Simulation summary

| compound | symmetry | case | functional | remark | result |
|---|---|---|---|---|---|
| ClNa₃O | Pm-3m | - | HSE06 | - | calculated minimum direct energy gap 3.58 eV |
| Cu₃Nb₁₄S₂₄ | P1 | - | HSE06 | - | calculated VBM–CBM gap 0.00 eV |
| AlSe₅Sr₂Tb | Cmc2₁ | La atom occupying a Sr lattice site (La_Sr), 4a (0, 0.12, 0), allowed μi giving the lowest defect ΔHf | r2SCAN+rVV10 with HSE06 band edges | further charges may be stable | defect formation energy at the valence band maximum (q = +1) -1.73 eV; defect formation energy at the valence band maximum (q = 0) 0.70 eV |
| Be₃Pb₃S₂Se₄ | Cm | under uniaxial strain of +1.5% in the [010] direction, other dimensions fixed | HSE06 | doubtful: the k-mesh, or the interpolation on it, may be too coarse | reflectance at 589 nm 26.51 %; RI at 589 nm 3.117; absorption index k at 589 nm 0.130 |
| C₂₁H₁₂ClN₃O | P-1 | - | r2SCAN+rVV10 | - | absolute value of eQV_zz/h at the chlorine nucleus 68.2 MHz; highest zero-field quadrupole resonance frequency of the Cl nuclei 34.2 MHz |
| GeSSe | Pmm2 | 300 K | r2SCAN+rVV10 | - | phonon thermal conductivity in the a direction inside one 100 nm grain 20 W/(m K); lattice contribution to the thermal conductivity along b within one grain of size 100 nm 14 W/(m K); lattice thermal conductivity along the c axis within a single 100 nm grain 0.63 W/(m K) |
| BaSr2CuF8 | P-1 | - | r2SCAN+U | - | net magnetization 0.060 T |
| CrZn3 | Cmcm | - | r²SCAN | - | ħω_p 3.81 eV; rms band velocity at the Fermi level 4.68 ×10⁵ m/s; bulk resistivity × electron mean free path 17.1 ×10⁻¹⁶ Ω m²; minimum plasma energy ħω_p 2.32 eV; maximum plasma energy ħω_p 4.96 eV; resistivity–mean free path product along the best axis 11.1 ×10⁻¹⁶ Ω m² |
| AgAu₆Cu₂ | C2/m | - | r²SCAN | - | ε2^inter(3 eV) 7.0; ε2^inter(5 eV) 4.6 |
| CrIrLu₂O₈ | Cmmm | - | r²SCAN | - | ΔHf -2.28 eV per atom |
| AgAl₄RhY₂ | Amm2 | - | r²SCAN | - | volume per atom 19.2 Å3/atom |
| AsNa₆PS₈ | Pm | uniaxially strained by -1% along [001] | r2SCAN+rVV10 | doubtful | electron band mass 2.01 m₀ |
| AlGaNa₂Sn₄ | P2₁ | (100)-oriented surface | r²SCAN | - | surface energy γ 0.63 J m-2 |
| silver antimony selenide (AgSbSe₂) | R-3m | - | HSE06 with spin-orbit coupling | - | offset of the lowest direct bandgap above the fundamental bandgap (HSE06 hybrid functional with spin–orbit interaction) 0.69 eV; HSE06 energy gap without minus with spin-orbit interaction 0.04 eV |
| CsHSeO4 | P21/c | - | HSE06 | - | calculated VBM–CBM gap 5.97 eV |
| Ba₂LaO₆Sb | R-3 | Mn atom occupying a Sb lattice site (Mn_Sb) | r2SCAN with HSE06 band edges | - | unpaired electron count at charge -1 3; unpaired electron count at charge -2 4; unpaired electron count at charge -3 5 |